Calculated properties

| Crystal | Symmetry | Method | Result |
|---|---|---|---|
| La3Cu3Ga | Cmcm | r²SCAN | states at the Fermi level per eV per atom of its element (La 5d) 1.17; states at the Fermi level per eV per atom of its element (La 4f) 0.13; states at the Fermi level per eV per atom of its element (Cu 3d) 0.099; states at the Fermi level per eV per atom of its element (Ga 4s) 0.045; states at the Fermi level per eV per atom of its element (Ga 4p) 0.68 |
| tetragonal AlCa2Sr | P4mm | r²SCAN | volume 37 Å³ per atom |
| trigonal Ru2BiBa3O9 | P-3m1 | r²SCAN | nearest neighbours (Ru–O) 1.94 Å; nearest neighbours (Bi–O) 2.27 Å; nearest neighbours (Ba–O) 2.89 Å |
| tetragonal CuPdHf4 | P4/mmm | LAK | energy of formation -0.3 eV per atom |